formula	space group	theory	result
CsU2O4F5	Cmcm	r²SCAN	mean Bader charge (Cs) 0.94 e; mean Bader charge (U) 3.20 e; mean Bader charge (O) -0.91 e; mean Bader charge (F) -0.74 e
Pd2Cu5Zn	Pbam	r²SCAN	mean Bader charge (Pd) -0.44 e; mean Bader charge (Cu) 0.10 e; mean Bader charge (Zn) 0.40 e